Calculated properties

GdMo₁₆O₄₄ (space group P1)
functional: r2SCAN+U
cell volume V (Z = 1): 955.3 Å³

Te (space group Pm3̄m)
functional: HISS
unit-cell volume: 31.28 Å³
number of atoms in the cell: 1
volume per atom: 31.28 Å³

Hf₄C₂BiP (space group P6̄m2)
functional: r²SCAN
conventional cell volume: 133.0 Å³
number of atoms in the cell: 8
volume per atom: 16.63 Å³

hexagonal MnPtGa (space group P6₃/mmc)
functional: GGA-PBEsol
unit cell volume: 85.86 Å³
number of formula units Z: 2

AuIn₂ (space group Fm3̄m)
functional: r2SCAN0
volume of the unit cell (12 atoms): 275.9 Å³

Rb2Cs2Zn4As3P (space group Cm)
functional: PET-MAD-S 1.6 (machine-learned potential)
volume of the conventional unit cell (24 atoms): 692.6 Å³

In2NP (space group P-4m2)
functional: MACE-MPA-0 (machine-learned potential)
unit cell volume (4 atoms): 81.82 Å³
volume per atom: 20.46 Å³

MgW₄AlC₂ (space group P6̄m2)
functional: HSE06
unit cell volume: 108.5 Å³
number of formula units Z: 1

Pd₃Bi₂As (space group Cmc2₁)
functional: r²SCAN
unit-cell volume: 492.5 Å³
number of formula units Z: 4

Cd₂Al₂Te₄Se (space group P3̄m1)
functional: PET-OMat-S+D3(BJ) (machine-learned potential)
unit cell volume (9 atoms): 261.9 Å³

MnBr2 (space group R-3m)
functional: r2SCAN+U+rVV10
volume of the unit cell (hexagonal axes): 242.5 Å³
number of atoms in the cell: 9
volume per atom: 26.94 Å³

karrooite (MgTi2O5) (space group Cmcm)
functional: MACE-MPA-0 (machine-learned potential)
cell volume V (Z = 4): 374.9 Å³
volume per atom: 11.71 Å³

ThCl2 (space group P-3m1)
functional: rev-vdW-DF2
unit cell volume: 77.25 Å³
number of formula units Z: 1

Cs2IF (space group P4/mmm)
functional: LDA
conventional cell volume (Z = 1): 170.3 Å³

Zr₃N₂ (space group Immm)
functional: HSE06
volume of the unit cell: 144.5 Å³
number of formula units Z: 2

GaTeBr (space group P3̄m1)
functional: r2SCAN+rVV10
volume of the conventional unit cell (Z = 2): 194.9 Å³